{"formula": "Ge3 Pb4 Sn1", "sg": "R3m", "xc": "DFT-HSE06", "computed E_g [eV]": 0.0}
{"formula": "Ba1 N2 Zr1", "sg": "R-3m", "xc": "DFT-HSE06", "remark": "doubtful: it includes the strain energy of another functional's geometry", "E − E(P4/nmm) [meV per atom]": 196.8}
{"formula": "Ir1 P1 Sb1", "sg": "P2_1/c", "xc": "r2SCAN+SOC", "remark": "The undoped crystal's own electrons and holes change the coefficient by 10 μV/K or more up to 10¹⁸ per cm³ at 900 K, and the second set's often at heavier doping and lower temperature too. Those values hang on the gap, and on giving electrons and holes the same relaxation time. r2SCAN usually makes a gap too narrow. HSE06 gives these bands a gap of 1.39 eV", "S_undoped(600 K) [μV K⁻¹]": 463, "S_undoped(900 K) [μV K⁻¹]": 291}
{"formula": "BaSrHg4", "sg": "P6/mmm", "xc": "DFT-r2SCAN", "reflectance (λ = 450 nm) [%]": 38, "reflectance (λ = 550 nm) [%]": 48, "reflectance (λ = 633 nm) [%]": 59, "reflectance (λ = 650 nm) [%]": 61}
{"formula": "Al2 Cu1 Fe1 Rh2 Ti2", "sg": "P-4m2", "xc": "DFT-r2SCAN", "lattice parameter along the a axis [Å]": 4.224, "unit-cell edge length c [Å]": 6.007}
{"formula": "Au1 Ca1 Pd1 Sn1", "sg": "F-43m", "xc": "DFT-r2SCAN", "ω_p [eV]": 6.11, "square root of the mean-square Fermi velocity [×10⁵ m/s]": 8.74, "ρ_0 × λ [×10⁻¹⁶ Ω m²]": 12.0}
{"formula": "Ag2 Mg1 Sn1 Te4", "sg": "I-42m", "case": "electron transport", "xc": "HSE06+SOC", "Seebeck coefficient (1e+18 cm⁻³ doping, 300 K) [μV K⁻¹]": -228, "Seebeck coefficient (1e+19 cm⁻³ doping, 300 K) [μV K⁻¹]": -100, "Seebeck coefficient (1e+20 cm⁻³ doping, 300 K) [μV K⁻¹]": -70}
{"formula": "interface between Pt(001) and layered boron nitride-structured BN(0001)", "xc": "r2SCAN+rVV10", "interfacial spacing d [Å]": 3.13}